Computed values

When InSb (P4/mmm) is calculated with r²SCAN, the unit cell volume (2 atoms) is 54.39 Å³. We ran r²SCAN on NaMg2TcN4 (Pmn21) and found that its unit cell volume is 216.3 Å³ and its number of atoms in the cell is 16. We ran HSE on Sc3NiZn2 (P2/m) and found that its unit cell volume (6 atoms) is 106.6 Å³. We ran WC on YHg (Pm-3m) and found that its unit cell volume (Z = 1) is 49.44 Å³. When Cd6TeS2Se3 (C2) is calculated with GGA-PBEsol, the unit cell volume (24 atoms) is 670.0 Å³ and the volume per atom is 27.92 Å³. We ran r²SCAN on CuAu-ordered Ga2PAs (P-4m2) and found that its unit cell volume is 85.99 Å³, its number of formula units Z is 1 and its volume per atom is 21.50 Å³. When Ge2Si (P3m1) is calculated with r2SCAN+rVV10, the unit cell volume (12 atoms) is 259.7 Å³ and the volume per atom is 21.64 Å³. When Nb3Mo3SnGe (R3) is calculated with r²SCAN, the unit cell volume (hexagonal axes) is 401.4 Å³, the number of atoms in the cell is 24 and the volume per atom is 16.72 Å³. We ran r²SCAN on KNb3O8 (P21/c) and found that its unit cell volume (Z = 4) is 637.9 Å³. We ran r2SCAN+U on Ca2ZrVO6 (C2/m) and found that its unit cell volume (20 atoms) is 238.8 Å³. We ran r²SCAN on Pd2Au3 (Cmcm) and found that its unit cell volume is 329.8 Å³ and its number of formula units Z is 4. When Sr2CeIrO6 (P21/c) is calculated with r²SCAN, the unit cell volume is 282.4 Å³, the number of atoms in the cell is 20 and the volume per atom is 14.12 Å³.